First-principles data

MgVNi2 (P4/mmm) | r2SCAN | largest sphere-integrated spin magnetic moment: 0.61 μ_B
Na6CoCl8 (R-3m) | r2SCAN+U | largest sphere-integrated spin magnetic moment: 2.70 μ_B
Ti6IrSn2 (P-62m) | r2SCAN | largest sphere-integrated spin magnetic moment: 0.96 μ_B
Eu3RuO7 (Cmcm) | r2SCAN | largest sphere-integrated spin magnetic moment: 6.01 μ_B | E(best non-AM order) − E(best AM order): -7.0 meV per magnetic atom
α1-Cr2P2O7 (C2/c) | r2SCAN+U | largest sphere-integrated spin magnetic moment: 3.15 μ_B | E(best non-AM order) − E(best AM order): -0.5 meV per magnetic atom
Sr2LaRuO6 (P21/c) | r2SCAN | largest sphere-integrated spin magnetic moment: 1.63 μ_B | avg. spin splitting (VBM − 1 eV to VBM): 0.020 eV | average spin splitting within 1 eV above the conduction band minimum: 0.012 eV | E(best non-AM order) − E(best AM order): 0.0 meV per magnetic atom
Ba2Cu2RhF12 (P-1) | r2SCAN+U | largest sphere-integrated spin magnetic moment: 0.81 μ_B
Y2Be2FeSi2O10 (P21/c) | r2SCAN+U | largest sphere-integrated spin magnetic moment: 3.40 μ_B | avg. spin splitting (VBM − 1 eV to VBM): 0.007 eV | average spin splitting within 1 eV above the conduction band minimum: 0.012 eV | E(best non-AM order) − E(best AM order): -0.2 meV per magnetic atom